Computed values

Q: What does optB88-vdW give for rhombohedral carborundum (SiC) (space group R-3m, No. 166)?
A: The unit-cell volume (hexagonal axes) is 133.0 Å³ and the number of atoms in the cell is 12.

Q: What does r²SCAN+U+rVV10 give for Ni5(TeO3)4Cl2 (space group C2/c)?
A: The volume of the unit cell (92 atoms) is 1342 Å³.

Q: What does GGA-PBE give for tetragonal Fe2Co2MnNi (space group P4/mmm, No. 123)?
A: The unit cell volume is 70.36 Å³ and the number of atoms in the cell is 6.

Task: estimate the MACE-MPA-0 (machine-learned potential) result for stannite Cu2HgSnSe4 (space group I-42m, No. 121).
Answer: cell volume (Z = 2) 408.8 Å³

Task: estimate the HSE result for Rh2Sn3Pb (space group Fmm2).
Answer: unit cell volume (Z = 4) 480.1 Å³

Q: What does HSE give for monoclinic BaSrZnLaTe4 (space group P2/m, No. 10)?
A: The conventional cell volume is 282.5 Å³, the number of formula units Z is 1 and the volume per atom is 35.31 Å³.

Q: What does r²SCAN+D4 give for orthorhombic SiHBr (space group Pmmn, No. 59)?
A: The unit cell volume is 286.2 Å³ and the number of atoms in the cell is 12.

Q: What does GGA-PBE give for hexagonal Cu3Te2Se (space group P-6m2, No. 187)?
A: The conventional cell volume is 296.4 Å³, the number of atoms in the cell is 12 and the volume per atom is 24.70 Å³.

Q: What does r²SCAN give for SrLaRh2O6 (space group Imm2)?
A: The unit cell volume is 245.6 Å³, the number of atoms in the cell is 20 and the volume per atom is 12.28 Å³.

Task: estimate the r²SCAN result for orthorhombic In3PAsN (space group Imm2, No. 44).
Answer: cell volume (12 atoms) 272.2 Å³ and volume per atom 22.68 Å³

Task: estimate the BEEF-vdW result for tetragonal YbCo2Ge2 (space group I4/mmm, No. 139).
Answer: cell volume (10 atoms) 160.2 Å³ and volume per atom 16.02 Å³

Q: What does PET-OMat-S (machine-learned potential) give for PbSnSSe (space group P2/m)?
A: The cell volume V is 220.2 Å³ and the number of atoms in the cell is 8.

Task: estimate the GGA-PBE result for Ta3B4 (space group Immm).
Answer: conventional cell volume (Z = 2) 145.9 Å³

Q: What does r²SCAN+D4 give for Ce3Pd3Bi4 (space group I-43d)?
A: The cell volume V (Z = 4) is 1019 Å³ and the volume per atom is 25.48 Å³.

Task: estimate the r²SCAN+rVV10 result for Na3ErI6 (space group C2).
Answer: unit cell volume (Z = 2) 741.8 Å³

Q: What does r²SCAN give for tetragonal Pd2PtBi (space group P4/mmm, No. 123)?
A: The unit-cell volume (Z = 1) is 69.52 Å³.

Task: estimate the PET-OMat-S (machine-learned potential) result for hexagonal MoAu3 (space group P63/mmc, No. 194).
Answer: unit cell volume 139.6 Å³ and number of formula units Z 2

Q: What does PET-MAD-S 1.6+D3(BJ) (machine-learned potential) give for rhombohedral AgGaSTe (space group R3m, No. 160)?
A: The conventional cell volume (hexagonal axes, 12 atoms) is 311.2 Å³.

Q: What does SevenNet-l3i5+D3(BJ) (machine-learned potential) give for LuScH2Br4 (space group P-6)?
A: The volume of the conventional unit cell is 476.4 Å³ and the number of formula units Z is 3.

Task: estimate the r²SCAN+rVV10 result for hexagonal Ti3AlP4 (space group P-6m2, No. 187).
Answer: cell volume (32 atoms) 495.7 Å³ and volume per atom 15.49 Å³

Q: What does r²SCAN give for tetragonal K2CaNb2O7 (space group I4/mmm, No. 139)?
A: The unit cell volume (Z = 2) is 339.8 Å³.

Task: estimate the r²SCAN result for CoTi3Se6 (space group R-3).
Answer: volume of the unit cell (hexagonal axes, 30 atoms) 596.7 Å³

Q: What does r²SCAN give for trigonal K2Ga2As2O7 (space group P-3m1, No. 164)?
A: The unit cell volume is 224.4 Å³ and the number of atoms in the cell is 13.

Task: estimate the r²SCAN result for tetragonal CaY2Ni2Si4 (space group I41/amd, No. 141).
Answer: unit cell volume 668.2 Å³, number of formula units Z 4 and volume per atom 18.56 Å³

Task: estimate the r²SCAN result for monoclinic K7Li5Ba5Zn6GeF36 (space group Cm, No. 8).
Answer: unit-cell volume 1615 Å³ and number of formula units Z 2

Task: estimate the PBE+D3(BJ) result for La3AlC (space group Pm-3m).
Answer: volume of the conventional unit cell 138.5 Å³ and number of atoms in the cell 5

Task: estimate the MACE-MPA-0 (machine-learned potential) result for tetragonal PdAuAg6 (space group P4/mmm, No. 123).
Answer: conventional cell volume 140.6 Å³ and number of formula units Z 1

Q: What does GGA-PBEsol give for K2NiF4-type Ba2ZrO4?
A: The unit cell volume is 234.9 Å³, the number of atoms in the cell is 14 and the volume per atom is 16.78 Å³.

Q: What does r²SCANh give for MgCdS2 (space group R3m)?
A: The volume of the conventional unit cell (hexagonal axes) is 287.5 Å³ and the number of formula units Z is 3.

Q: What does r²SCAN give for orthorhombic B3AsO6 (space group P212121, No. 19)?
A: The volume of the unit cell (40 atoms) is 526.0 Å³ and the volume per atom is 13.15 Å³.

Task: estimate the WC result for Hf2AgIn (space group P4/mmm).
Answer: unit cell volume 79.24 Å³ and number of formula units Z 1

Q: What does r²SCAN give for trigonal NaTi2O3 (space group P-3m1, No. 164)?
A: The volume of the unit cell is 62.22 Å³ and the number of formula units Z is 1.